Simulation summary

formula; symmetry; case; method; remark; result; measured
Zn2Ni5Ce2; No. 166; -; r²SCAN; -; "Ce 5d PDOS at E_F (states/eV/Ce atom) 0.69; Ce 4f PDOS at E_F (states/eV/Ce atom) 2.39; Ni 3d PDOS at E_F (states/eV/Ni atom) 0.46; Zn 3d PDOS at E_F (states/eV/Zn atom) 0.018"; -
Na4Ag2BiAs; Amm2; -; r²SCAN shifted to the HSE06 gap; -; "n_a(589 nm) 3.53; refractive index n along [010] at λ = 589 nm 3.56; n (E ∥ c, λ = 589 nm) 5.21"; -
Hg6ZnTe7; No. 160; -; HISS; -; volume per atom 33.7 Å³ per atom; -
RhMgBi2O6; No. 14; -; HSE; -; "highest Rh on-site moment magnitude within atom-centered spheres 0.51 μ_B; highest O on-site moment magnitude within atom-centered spheres 0.12 μ_B"; -
MgZnSn2O6; Imm2; -; B3LYP; -; volume per atom 17.1 Å³ per atom; -
SrB2S4; No. 66; -; GGA-PBEsol; -; ΔH_f -1.01 eV atom⁻¹; -
a-Si3N4/GaN; -; -; r²SCAN with hybrid band edges; "a learned potential made the glass; this method failed a lab check: barrier for electrons"; conduction-edge offset (barrier for electrons) 1.59 eV; the interface of GaN with Si3N4: conduction band offset 2.5 eV (Si3N4's edge is the higher, MBE film, in situ XPS)
Fe2Mn4P3; No. 38; -; r²SCAN; -; "worst-axis ρ_0λ 24.4 ×10⁻¹⁶ Ω m²; charge-current spin polarization P_j 30 %"; -
Cd2HgS3; No. 36; La_{Hg}; r²SCAN+rVV10 with HSE06 band edges; -; "ε(0/+) − E_v 1.60 eV; E_c − ε(0/+) 0.01 eV"; -
Fe7Al12; P-1; -; r²SCAN; -; "average Fe Bader charge -2.19 e; average Al Bader charge 1.28 e"; -
BaNiSi; P213; -; GGA-PBEsol; -; volume per atom 21.8 Å³ per atom; -
MnTiTe4; No. 164; -; HSE; -; largest single-site spin moment (m_max) 3.962 μ_B; -
Al2CuCoAg2Ti2; No. 115; -; PBEsol+SOC; -; "DOS within ~0.2 eV of E_F 0.587 states/eV per atom; largest absolute orbital contribution to an atom's magnetic moment 0.023 μ_B"; -
Ga5Cu6Hf3; No. 71; -; r²SCAN; -; "interband ε_2 at 3 eV 12; interband ε_2 at 5 eV 11"; -
Zr2Y3N4; No. 164; -; r²SCAN+rVV10; -; number of electrons per f.u. not assigned to any atom 0.25; -
Y8ZnAs3Te4; R-3m; -; r²SCAN+rVV10; -; "Y 4d orbital occupancy per atom 2.1; Zn 3d orbital occupancy per atom 9.9; occupied Zn 3d band center relative to the Fermi level -7.03 eV; As 4s orbital occupancy per atom 1.5; occupied As 4s band center relative to the Fermi level -11.24 eV; As 4p orbital occupancy per atom 4.0"; -